Computed values

Compound & Symmetry & Method & Remark & Result \\
\hline
(NS2F4)(AsF6) & P21 & r2SCAN+D4 & - & conventional cell volume 423.6 Å³; number of formula units Z 2 \\
zinc blende CoN & - & PBEsol & - & conventional cell volume (Z = 4) 73.96 Å³; volume per atom 9.245 Å³ \\
ZnTa2O6 & Pbcn & r²SCAN & - & conventional cell volume (Z = 4) 408.6 Å³ \\
LaGaN & P4/nmm, tetragonal & LDA & - & conventional cell volume (6 atoms) 103.4 Å³; volume per atom 17.23 Å³ \\
K2TcBr5Cl & I4mm & r2SCAN+rVV10 & - & conventional cell volume (18 atoms) 530.8 Å³ \\
V2Co2GaSb & I-42d, tetragonal & r²SCAN & - & conventional cell volume (24 atoms) 356.4 Å³; volume per atom 14.85 Å³ \\
ZrGeSi2O8 & P3m1, trigonal & MACE-MPA-0 (machine-learned potential) & - & conventional cell volume (12 atoms) 254.6 Å³ \\
Pb4CdSe5 & I4/m, tetragonal & PET-OMat-S (machine-learned potential) & - & conventional cell volume (20 atoms) 575.8 Å³ \\
HfZrS2Se2 & P2_1/m, monoclinic & r2SCAN+D3(BJ) & - & conventional cell volume 289.7 Å³; number of formula units Z 2; volume per atom 24.14 Å³ \\
WMn2AlB4 & Pmmm, orthorhombic & r²SCAN & doubtful & conventional cell volume 74.11 Å³; number of formula units Z 1 \\
Pd3Ni3Cu2AuIn3 & P-1, triclinic & PBEsol & - & conventional cell volume (Z = 1) 172.7 Å³ \\
Ga3Ge2 & P4/mbm & PBE & - & conventional cell volume (10 atoms) 201.2 Å³ \\
MnSiF6·6H2O & P-3, trigonal & r2SCAN+U+rVV10 & - & conventional cell volume 755.0 Å³; number of atoms in the cell 78 \\
Sr3Mg2 & P4/mmm, tetragonal & r2SCAN+SOC & - & conventional cell volume 410.1 Å³; number of formula units Z 2; volume per atom 41.01 Å³ \\
CaTiIr & P4/nmm, tetragonal & LDA & - & conventional cell volume 124.4 Å³; number of atoms in the cell 6 \\
Co3Zn2Sn & P-3m1, trigonal & PET-OMat-S (machine-learned potential) & - & conventional cell volume 77.88 Å³; number of atoms in the cell 6 \\
RbSn3As3 & Pnma, orthorhombic & r2SCAN+rVV10 & - & conventional cell volume 838.6 Å³; number of formula units Z 4; volume per atom 29.95 Å³ \\
HfMoC2 & P-4m2, tetragonal & vdW-DF-cx & - & conventional cell volume 56.24 Å³; number of atoms in the cell 4 \\
Au3Sn2Pb & R32 & HSE12 & - & conventional cell volume (hexagonal axes) 854.3 Å³; number of formula units Z 6; volume per atom 23.73 Å³ \\
SrIrNiP2 & I-4m2 & MACE-MPA-0 (machine-learned potential) & - & conventional cell volume (10 atoms) 182.4 Å³; volume per atom 18.24 Å³ \\
Cu3PTe4 & I-42m, tetragonal & PBEsol & - & conventional cell volume (16 atoms) 399.5 Å³; volume per atom 24.97 Å³ \\
Ca2CuScO3Se & P4/nmm, tetragonal & r²SCAN & - & conventional cell volume 241.0 Å³; number of atoms in the cell 16 \\
KAg2PS4 & I-42m, tetragonal & PBE & - & conventional cell volume 374.9 Å³; number of formula units Z 2 \\
Ti2ZnN & P63/mmc & vdW-DF-cx & - & conventional cell volume 102.9 Å³; number of atoms in the cell 8 \\